Crystal & Space group & Functional & Mean free path above which phonons carry half of the heat at room temperature (Boltzmann transport, HSE06) [nm] & HSE06-BTE ratio of four-phonon to total scattering for heat-conducting modes at room temperature [%] \\
\hline
Gd2MoO6 & C2/c & HSE06 & 16.8 & 6.0 \\